We ran hybrid DFT (HSE06) on BaLa$_{2}$S$_{4}$ in Pnma and found that its volume of the unit cell (28 atoms) is 784.0 Å³ and its volume per atom is 28.00 Å³. We ran DFT (r2SCAN) on Li$_{15}$Cu$_{8}$Sn$_{6}$ in Fm$\bar{3}$m and found that its cell volume is 1879 Å³, its number of formula units Z is 4 and its volume per atom is 16.20 Å³. When LaSi in Cmcm is calculated with rMS-RPBEl, the volume of the conventional unit cell is 408.9 Å³ and the number of formula units Z is 8. We ran DFT (PBEsol) on BaMgCu$_{2}$ in R$\bar{3}$m and found that its unit cell volume (hexagonal axes) is 285.8 Å³ and its number of atoms in the cell is 12. When Cu$_{16}$Cd$_{8}$Sn$_{7}$RuTe$_{16}$S$_{16}$ in Fmm2 is calculated with r²SCAN+rVV10, the unit cell volume is 6333 Å³ and the number of formula units Z is 4. We ran rev-vdW-DF2 on Pb$_{8}$SSe$_{5}$Te$_{2}$ in Pm and found that its unit cell volume (16 atoms) is 488.0 Å³. When MoNb in Fd$\bar{3}$m is calculated with TM, the unit-cell volume (Z = 8) is 264.3 Å³. When P$_{2}$BrCl$_{7}$ in P2$_{1}$ is calculated with r²SCAN+D4, the unit cell volume is 577.2 Å³ and the number of formula units Z is 2. When K$_{2}$Ni$_{3}$Se$_{4}$ in Fddd is calculated with DFT (PBE), the unit-cell volume is 1749 Å³ and the number of formula units Z is 8. When La2MnAlO6 in P4/mmm is calculated with DFT (PBEsol), the conventional cell volume (10 atoms) is 110.5 Å³. When Cs$_{2}$KTlF$_{4}$ in Cm is calculated with DFT (r2SCAN), the volume of the unit cell (16 atoms) is 394.6 Å³ and the volume per atom is 24.67 Å³. When Ba$_{2}$ZnWO$_{6}$ in Fm$\bar{3}$m is calculated with DFT (r2SCAN), the cell volume V is 536.8 Å³, the number of atoms in the cell is 40 and the volume per atom is 13.42 Å³. When Zn$_{13}$Al$_{3}$ in Amm2 is calculated with DFT (r2SCAN), the unit-cell volume (Z = 2) is 473.6 Å³. When EuAg$_{2}$Sn$_{3}$Sb in Pnma is calculated with PBE+U, the volume of the conventional unit cell is 737.0 Å³ and the number of atoms in the cell is 28. We ran DFT (PBEsol) on Sn$_{2}$Ge$_{3}$Si$_{3}$ in Cm and found that its volume of the unit cell (16 atoms) is 388.9 Å³. We ran r²SCAN+U on 1T-VCl$_{2}$ and found that its cell volume (Z = 1) is 68.67 Å³. We ran EAM (force field) on TiNiCu$_{2}$ in F$\bar{4}$3m and found that its volume of the unit cell (16 atoms) is 214.1 Å³ and its volume per atom is 13.38 Å³. When VFeCoGa in F-43m is calculated with DFT (r2SCAN) (remark: doubtful), the cell volume (Z = 4) is 185.7 Å³. We ran DFT (r2SCAN) on CaB$_{12}$H$_{12}$ in C2/c and found that its volume of the conventional unit cell (Z = 4) is 924.0 Å³ and its volume per atom is 9.240 Å³. When RbCu$_{4}$S$_{3}$ in P4/mmm is calculated with DFT (r2SCAN), the cell volume (Z = 1) is 143.7 Å³ and the volume per atom is 17.96 Å³. When spinel MgRh$_{2}$O$_{4}$ in Fd$\bar{3}$m is calculated with DFT (PBEsol), the volume of the conventional unit cell is 621.9 Å³ and the number of formula units Z is 8. When PdHCl6 in C2/m is calculated with r²SCAN+D3(BJ), the cell volume (Z = 2) is 341.2 Å³. We ran DFT (r2SCAN) on EuPdO$_{2}$ in P4/mmm and found that its volume of the conventional unit cell (4 atoms) is 54.64 Å³. We ran DFT (r2SCAN) on Na2AuBi in P63/mmc and found that its unit cell volume (8 atoms) is 212.5 Å³.